According to r2SCAN and r2SCAN+rVV10, TiOF2 (C2221) has a clamped-ion dielectric permittivity ε(∞) of 3.69, an ionic contribution to the dielectric constant of 19.1, an optical index n of 1.92, a birefringence magnitude of 0.286, a below-gap reflectance of 0.099 and an optical polarizability of 5.46 Å³ per formula unit.
According to DFT (r2SCAN), YCoSi2 (Cmcm) has an average energy of a set of vacancies of 1.84 eV.
According to r2SCAN with HSE06 band edges, Bi on V's site in tetragonal zircon BiVO4 (I41/amd) (remark: further charges may be stable) has a 300 K emission peak width (FWHM) for capture of a VBM hole by the -1 charge state of 0.62 eV.
At the r2SCAN+rVV10 level, a randomly mixed alloy of As2S2.688Se0.312 (P21/c) shows a formation enthalpy of -0.17 eV per atom.
At the r2SCAN+SOC level, Sr2GaSbO6 (P21/c) shows a SOC-induced valence-band spin splitting of 0.00 meV, a valence-band linear Rashba/Dresselhaus spin-splitting coefficient of 0.00 eV Å, a conduction-band spin splitting of 0.00 meV and a conduction band spin splitting parameter αc of 0.00 eV Å.
At the DFT (r2SCAN) level, the (103) surface of EuRu2Si2 (I4/mmm) (terminated by Ru over Si) shows an E_vac − EF of 4.02 eV.
At the DFT (r2SCAN) level, the (10-11) surface of Li4MgGe (P-3m1) shows an E_vac − EF of 2.89 eV.
According to DFT (r2SCAN), YPtSi (P-6m2) has a DOS at the Fermi level of 0.68 per eV per atom.
At the DFT (r2SCAN) level, TiNbMo (P3m1) shows a bulk modulus B0 of 179 GPa.
According to DFT (LDA), TiNbNi2Zn2 (P-3m1) (P = 5 GPa) has a cell volume per atom of 12.4 Å³/atom.
According to r2SCAN+rVV10, PbZn2Br6 (C2/c) has a shortest Zn–Br distance of 2.40 Å and a shortest Pb–Br distance of 2.88 Å.
According to DFT (r2SCAN), Co5Pt (C2/m) has a density ρ of 11.55 g/cc, an energy relative to competing phases of 47 meV/atom, a cohesive energy of 4.92 eV per atom and a DOS(EF) of 0.79 per eV per atom.
According to hybrid DFT (HSE06), SrYBS4 (P21/m) has a calculated direct band gap of 2.94 eV and a calculated SOC-corrected band gap of 2.63 eV.
At the r2SCAN+rVV10 level, C7H6K3N3O4PbS3 (P21/m) shows a formation enthalpy of -0.65 eV per atom.
According to r2SCAN+rVV10, RbVP2S7 (C2) has a hole effective mass at 6° from [101] of 4.3 m0, a hole effective mass along the b axis of 6.5 m0 and a hole effective mass at 10° from [10−1] of 8.9 m0.
At the r2SCAN+rVV10 level, C12H13F3N2O4 (P21) shows a m* of holes at 15° from the a-axis of 11 m0, a hole effective mass along the b axis of 13 m0 and a hole mass 15° off the ab-plane normal of 19 m0.